V$_{5}$GaGe$_{2}$ (#15), neutral vanadium vacancy ($\mathrm{Vac_{V}}$) (6-fold site), pure-element reservoirs, 32-atom supercell | r2SCAN meta-GGA | defect formation energy 2.4 eV
In2PAs (P3m1), neutral As vacancy (site 3 of 4), 48-atom cell, from the pure elements | r2SCAN meta-GGA (remark: doubtful) | defect formation energy 2.9 eV
ordered Ba₂AsBr₀.₇₅Cl₀.₂₅ (R-3m, #166), neutral V_Cl center, at the Cl-rich extreme | r2SCAN+rVV10 | defect formation energy 4.9 eV
MgHf$_{2}$Pd$_{9}$ (#123), neutral palladium vacancy ($\mathrm{V_{Pd}}$) (site 2 of 4), pure-element reservoirs, 24-atom supercell | PET-OMAD-S (machine-learned potential) | defect formation energy 2.1 eV
Sb$_{2}$AsS$_{2}$, neutral sulfur-on-antimony antisite defect ($\mathrm{S_{Sb}}$) (3-fold site) in a sheet, pure-element reservoirs, 30-atom supercell | HSE06 hybrid DFT (remark: doubtful: it includes the strain energy of another functional's geometry) | defect formation energy 1.0 eV
ZrPdAg (#194), neutral zirconium-on-palladium antisite defect ($\mathrm{Zr_{Pd}}$), pure-element reservoirs, 36-atom supercell | HSE06 hybrid DFT (remark: doubtful: it includes the strain energy of another functional's geometry) | defect formation energy 3.0 eV
LiAcMo$_{6}$Se$_{6}$S$_{2}$ (#2), neutral selenium vacancy ($\mathrm{V_{Se}}$), Se-rich | r2SCAN+rVV10 | defect formation energy 3.8 eV
Ba$_{2}$GaTaO$_{6}$ (#225), neutral oxygen vacancy ($\mathrm{V_{O}}$), O-rich | r2SCAN meta-GGA | defect formation energy 5.9 eV